DFT results

* PdCu4Au5 (space group P4/mmm, no. 123): DFT-r2SCAN worst-axis ρ0λ 12.4 ×10⁻¹⁶ Ω m²
* Nb2VPt (space group P4_2/mmc, no. 131): DFT-r2SCAN C11 389 GPa, C12 131 GPa, C13 97.5 GPa, C33 386 GPa, C44 79.2 GPa, C66 76.2 GPa
* HgAlSeI (space group P3m1): DFT-r2SCAN lowest q = 0 optical phonon frequency ν_opt (minus sign if imaginary) 16.92 cm⁻¹
* Sn3GeO8(0 1 0) slab (space group Immm, no. 71), terminated by 2 O over Sn3GeO4: DFT-r2SCAN specific surface energy 1.27 J/m^2
* Sn5S2Se2Te (space group R3m, no. 160): DFT-PBEsol lowest q = 0 optical phonon frequency ν_opt (minus sign if imaginary) 13.58 cm⁻¹
* calcium monophosphide (CaP) (space group P-62m, no. 189), p-type carriers: r2SCAN + SOC (remark: The undoped crystal's own electrons and holes change the coefficient by 10 μV/K or more up to 10¹⁸ per cm³ at 600 K and up to 10¹⁹ at 900 K, and the second set's often at heavier doping and lower temperature too. Those values, of which some even have their sign reversed, hang on the gap, and on giving electrons and holes the same relaxation time. r2SCAN usually makes a gap too narrow. HSE06 gives these bands a gap of 0.97 eV) Seebeck coefficient (1e+18 cm⁻³ doping, 300 K) 458 uV/K, Seebeck coefficient (1e+19 cm⁻³ doping, 300 K) 267 uV/K, Seebeck coefficient (1e+20 cm⁻³ doping, 300 K) 109 uV/K, Seebeck coefficient (1e+21 cm⁻³ doping, 300 K) 29 uV/K
* Ag3ZrF7 (space group Cm): DFT-PBEsol lowest q = 0 optical phonon frequency ν_opt (minus sign if imaginary) 32.98 cm⁻¹, average high-frequency dielectric constant 3.284, directionally averaged long-wavelength refractive index 1.812
* MgCd5Te6 (space group P-4m2, no. 115), As(Te) (site 1 of 3), 1/12 substitution: optPBE-vdW (remark: doubtful) total spin magnetic moment of the cell 0.407 Bohr magnetons, maximum spin magnetic moment on a single atom 0.086 Bohr magnetons